We ran DD-RSH-CAM on the Ti_Nb defect in zeta-niobium pentoxide and found that its transition level ε(+2/+3) measured down from the CBM is 3.30 eV, its transition level ε(-1/+2) measured from the VBM is 1.89 eV and its transition level ε(-1/+2) measured down from the CBM is 3.01 eV.
We ran DD-RSH-CAM on a native vanadium interstitial in bismuth vanadate [Pbcn] (remark: further charges may be stable) and found that its transition level ε(+4/+5) measured down from the CBM is 3.87 eV, its transition level ε(+3/+4) measured from the VBM is 1.84 eV and its transition level ε(+3/+4) measured down from the CBM is 2.67 eV.
We ran r2SCAN with HSE06 band edges on the N_O defect in hexagonal InGaO3 (Wyckoff 2b, (x, y, z) = (0, 0, 0.25)) and found that its transition level ε(+2/+3) measured down from the CBM is 2.56 eV, its acceptor ionization energy (-1/0) is 2.77 eV and its transition level ε(-1/0) measured down from the CBM is 0.51 eV.
We ran r2SCAN with HSE06 band edges on vanadium substituting for Ta in wolframite-type gallium tantalate (remark: further charges may be stable) and found that its transition level ε(+3/+4) measured down from the CBM is 4.73 eV, its transition level ε(+2/+3) measured from the VBM is 0.62 eV, its transition level ε(+2/+3) measured down from the CBM is 4.53 eV, its transition level ε(0/+1) measured from the VBM is 0.89 eV and its donor ionization energy (0/+1) is 4.25 eV.
When the V_B defect in Sr3(BO3)P [P63/mmc] is calculated with HSE06 hybrid DFT (remark: further charges may be stable), the transition level ε(-1/+1) measured down from the CBM is 2.39 eV, the transition level ε(-2/-1) measured down from the CBM is 1.78 eV, the transition level ε(-3/-2) measured from the VBM is 1.48 eV and the transition level ε(-3/-2) measured down from the CBM is 1.43 eV.
We ran DD-RSH-CAM on Sb on Ga's site in GaAl2Sb3 [Cc] (remark: further charges may be stable) and found that its transition level ε(+1/+2) measured down from the CBM is 1.04 eV.